First-principles data

Compound  Space group  System  Method  Remark  Result
PbPtPuO6  P-31c, trigonal  -  DFT (r2SCAN)  -  ⟨V_Bader⟩(Pb) 22.0 Å3; ⟨V_Bader⟩(Pt) 12.6 Å3; ⟨V_Bader⟩(Pu) 14.0 Å3; ⟨V_Bader⟩(O) 14.3 Å3
K4Re2OCl10  I4/mmm, tetragonal  -  r2SCAN+rVV10  -  single-axis rms displacement u_rms (K, 0 K) 0.072 Å; single-axis rms displacement u_rms (Re, 0 K) 0.035 Å; single-axis rms displacement u_rms (O, 0 K) 0.057 Å; single-axis rms displacement u_rms (Cl, 0 K) 0.062 Å
KAuH  C2/m, monoclinic  -  hybrid DFT (HSE06)  -  calculated E_gap 1.40 eV
Nb2CrMn3  R-3m, rhombohedral  -  DFT (r2SCAN)  -  mean atoms-in-molecules (AIM) charge on Nb 0.74 e; mean atoms-in-molecules (AIM) charge on Cr -0.15 e; mean atoms-in-molecules (AIM) charge on Mn -0.44 e
Bi2Mo3O12  P21/c, monoclinic  n-type carriers  hybrid DFT (HSE06)  -  highest power factor normalised by the relaxation time at 300 K 8.7 ×10¹⁰ W/(m K² s); highest power factor normalised by the relaxation time at 600 K 15 ×10¹⁰ W/(m K² s); highest power factor normalised by the relaxation time at 900 K 16 ×10¹⁰ W/(m K² s)
MgSi  P21/m, monoclinic  -  DFT (r2SCAN)  -  silicon 3p density of states at the Fermi energy per eV per silicon atom 0.24
Hf4TiCu  P4/mmm, tetragonal  -  DFT (r2SCAN)  -  mean atoms-in-molecules (AIM) charge on Hf 0.26 e; mean atoms-in-molecules (AIM) charge on Ti 0.19 e; mean atoms-in-molecules (AIM) charge on Cu -1.23 e
Ti2O(PO4)2  C2/m, monoclinic  -  r2SCAN shifted to the HSE06 gap  -  n at 589 nm along the indicatrix axis 52° from the crystallographic c axis 1.99; index of refraction at 10° to the a-axis for a wavelength of 589 nm 2.03; b-axis refractive index at 589 nm 2.06
Sc2AgGa2  P4/mbm, tetragonal  -  DFT (r2SCAN)  -  worst-axis ρ_0λ 18.0 ×10⁻¹⁶ Ω m²
Ti3VB4  Cm, monoclinic  +1.5% axial strain in the [100] direction  hybrid DFT (HSE06)  -  calculated E_gap 0.00 eV
CsHg2Cl4  P-1, triclinic  -  r2SCAN+rVV10  -  mean atoms-in-molecules (AIM) charge on Cs 0.88 e; mean atoms-in-molecules (AIM) charge on Hg 0.70 e; mean atoms-in-molecules (AIM) charge on Cl -0.57 e
Nd5Ir2O12  C2/m  -  DFT (r2SCAN)  4f moments left out  largest atomic magnetic moment 0.62 μ_B; magnetization 0.00 T; E(lowest non-FM order) − E(FM) -20 meV per magnetic atom